Computed values

| crystal | symmetry | method | result |
|---|---|---|---|
| 6H hexagonal perovskite MoCr2Ba3O9 | - | r2SCAN+U | O 2p orbital occupancy per atom 5.1; centre of gravity of the occupied O 2p states with respect to the top of the valence band -3.05 eV |
| RhTcLaSi2 | I-4m2, no. 119 | r2SCAN | Rh 4d orbital occupancy per atom 8.4; band center ε_4d − EF of occupied Rh states -3.09 eV; Si 3p orbital occupancy per atom 2.7; band center ε_3p − EF of occupied Si states -3.36 eV |
| CuPd12Mg3 | P4/mmm, no. 123 | r2SCAN | Pd 4d orbital occupancy per atom 9.4; band center ε_4d − EF of occupied Pd states -2.60 eV; Cu 3d orbital occupancy per atom 9.8; band center ε_3d − EF of occupied Cu states -2.16 eV |
| ZnAg2SbS4 | I-4, no. 82 | r2SCAN | Sb 5p orbital occupancy per atom 2.3; S 3p orbital occupancy per atom 4.9; band center ε_3p − EF of occupied S states -3.68 eV |
| C5H16CrN2O4 | P-1, no. 2 | r2SCAN+rVV10 | N 2p orbital occupancy per atom 4.1; centre of gravity of the occupied N 2p states with respect to the top of the valence band -6.54 eV; H 1s orbital occupancy per atom 0.7; centre of gravity of the occupied H 1s states with respect to the top of the valence band -5.50 eV; Cr 3d orbital occupancy per atom 3.9; centre of gravity of the occupied Cr 3d states with respect to the top of the valence band -3.07 eV |
| CeRb2TeO6 | Fm-3m, no. 225 | r2SCAN | Te 5s orbital occupancy per atom 0.7; centre of gravity of the occupied Te 5s states with respect to the top of the valence band -8.86 eV; Te 5p orbital occupancy per atom 1.3; centre of gravity of the occupied Te 5p states with respect to the top of the valence band -4.81 eV; O 2p orbital occupancy per atom 4.9; centre of gravity of the occupied O 2p states with respect to the top of the valence band -1.79 eV |
| ZnTiSb2O6 | Pm | r2SCAN | Zn 3d orbital occupancy per atom 9.9; centre of gravity of the occupied Zn 3d states with respect to the top of the valence band -4.66 eV; Ti 3d orbital occupancy per atom 2.0; centre of gravity of the occupied Ti 3d states with respect to the top of the valence band -3.56 eV; Sb 5s orbital occupancy per atom 1.6; centre of gravity of the occupied Sb 5s states with respect to the top of the valence band -5.83 eV |
| CuHf2LaP4 | Cmcm, no. 63 | r2SCAN | P 3p orbital occupancy per atom 3.9; band center ε_3p − EF of occupied P states -3.20 eV |
| CaNi2Sn2 | C2/m | r2SCAN | Ni 3d orbital occupancy per atom 9.0; band center ε_3d − EF of occupied Ni states -1.77 eV; Sn 5s orbital occupancy per atom 1.5; band center ε_5s − EF of occupied Sn states -7.67 eV; Sn 5p orbital occupancy per atom 3.1; band center ε_5p − EF of occupied Sn states -3.03 eV |
| V3Fe2 | P4/mmm | r2SCAN | V 3d orbital occupancy per atom 4.0; band center ε_3d − EF of occupied V states -2.00 eV; Fe 3d orbital occupancy per atom 6.7; band center ε_3d − EF of occupied Fe states -2.98 eV |
| SrPd2GaAs | P4/nmm | r2SCAN | Pd 4d orbital occupancy per atom 9.3; band center ε_4d − EF of occupied Pd states -3.32 eV; Ga 4s orbital occupancy per atom 1.3; band center ε_4s − EF of occupied Ga states -6.36 eV; Ga 4p orbital occupancy per atom 2.2; band center ε_4p − EF of occupied Ga states -2.85 eV |
| AlGa2InS6 | C2/c, no. 15 | r2SCAN | In 5s orbital occupancy per atom 0.9; centre of gravity of the occupied In 5s states with respect to the top of the valence band -6.36 eV; In 5p orbital occupancy per atom 1.5; Ga 4s orbital occupancy per atom 0.9; centre of gravity of the occupied Ga 4s states with respect to the top of the valence band -7.88 eV; Ga 4p orbital occupancy per atom 1.7 |
| AgRh2Ba6 | C2/m, no. 12 | r2SCAN | Ba 5p orbital occupancy per atom 6.0; band center ε_5p − EF of occupied Ba states -14.10 eV; Rh 4d orbital occupancy per atom 9.1; band center ε_4d − EF of occupied Rh states -1.85 eV; Ag 4d orbital occupancy per atom 9.9; band center ε_4d − EF of occupied Ag states -4.77 eV |
| GaIn5Ag | C2/c, no. 15 | r2SCAN | Ag 4d orbital occupancy per atom 9.7; band center ε_4d − EF of occupied Ag states -5.46 eV; In 5s orbital occupancy per atom 1.3; band center ε_5s − EF of occupied In states -4.83 eV; In 5p orbital occupancy per atom 1.8; band center ε_5p − EF of occupied In states -3.55 eV |
| MgFe2PdO6 | R3 | r2SCAN+U | Fe 3d orbital occupancy per atom 5.6; centre of gravity of the occupied Fe 3d states with respect to the top of the valence band -5.72 eV; Pd 4d orbital occupancy per atom 7.9; centre of gravity of the occupied Pd 4d states with respect to the top of the valence band -3.66 eV; O 2p orbital occupancy per atom 5.1; centre of gravity of the occupied O 2p states with respect to the top of the valence band -2.92 eV |
| AlZn3K2F12 | R-3m, no. 166 | r2SCAN | K 3p orbital occupancy per atom 6.0; band center ε_3p − EF of occupied K states -10.93 eV; Zn 3d orbital occupancy per atom 9.8; band center ε_3d − EF of occupied Zn states -3.59 eV; Al 3p orbital occupancy per atom 0.5; band center ε_3p − EF of occupied Al states -3.76 eV |
| Cu4OF5 | P2/c, no. 13 | r2SCAN+U | Cu 3d orbital occupancy per atom 9.3; centre of gravity of the occupied Cu 3d states with respect to the top of the valence band -3.94 eV; O 2p orbital occupancy per atom 5.2; centre of gravity of the occupied O 2p states with respect to the top of the valence band -4.60 eV; F 2p orbital occupancy per atom 5.7; centre of gravity of the occupied F 2p states with respect to the top of the valence band -5.84 eV |
| Ag3IBr2 | Imm2 | r2SCAN+rVV10 | Ag 4d orbital occupancy per atom 9.9; centre of gravity of the occupied Ag 4d states with respect to the top of the valence band -2.69 eV; I 5p orbital occupancy per atom 5.4; centre of gravity of the occupied I 5p states with respect to the top of the valence band -2.53 eV; Br 4p orbital occupancy per atom 5.6; centre of gravity of the occupied Br 4p states with respect to the top of the valence band -3.09 eV |
| In3Au8Ca | R3m, no. 160 | r2SCAN | Au 5d orbital occupancy per atom 9.7; band center ε_5d − EF of occupied Au states -4.67 eV; In 5s orbital occupancy per atom 1.5; band center ε_5s − EF of occupied In states -4.94 eV; In 5p orbital occupancy per atom 2.2; band center ε_5p − EF of occupied In states -3.54 eV |
| NaCe2(PO4)3 | Cc | r2SCAN | Ce 5d orbital occupancy per atom 1.3; centre of gravity of the occupied Ce 5d states with respect to the top of the valence band -3.71 eV; Ce 4f orbital occupancy per atom 0.8; centre of gravity of the occupied Ce 4f states with respect to the top of the valence band -1.62 eV; P 3p orbital occupancy per atom 1.0; centre of gravity of the occupied P 3p states with respect to the top of the valence band -4.88 eV |
| Pt6La2P | C2/m, no. 12 | r2SCAN | La 5d orbital occupancy per atom 2.1; band center ε_5d − EF of occupied La states -3.64 eV; La 4f orbital occupancy per atom 0.2; band center ε_4f − EF of occupied La states -2.80 eV; Pt 5d orbital occupancy per atom 8.9; band center ε_5d − EF of occupied Pt states -3.53 eV |
| rock-salt LuTe | Fm-3m | r2SCAN+rVV10 | Lu 5d orbital occupancy per atom 2.4; Lu 4f orbital occupancy per atom 14; band center ε_4f − EF of occupied Lu states -6.62 eV; Te 5s orbital occupancy per atom 1.6; band center ε_5s − EF of occupied Te states -13.42 eV; Te 5p orbital occupancy per atom 4.4 |
| Zn9AgRu2 | P4/mmm, no. 123 | r2SCAN | Ru 4d orbital occupancy per atom 8.1; band center ε_4d − EF of occupied Ru states -2.11 eV; Ag 4d orbital occupancy per atom 9.9; band center ε_4d − EF of occupied Ag states -5.63 eV; Zn 3d orbital occupancy per atom 10; band center ε_3d − EF of occupied Zn states -7.73 eV |
| Pt2RhLa | R-3m, no. 166 | r2SCAN | La 5d orbital occupancy per atom 2.1; band center ε_5d − EF of occupied La states -3.15 eV; La 4f orbital occupancy per atom 0.2; band center ε_4f − EF of occupied La states -2.20 eV; Rh 4d orbital occupancy per atom 8.3; band center ε_4d − EF of occupied Rh states -2.17 eV |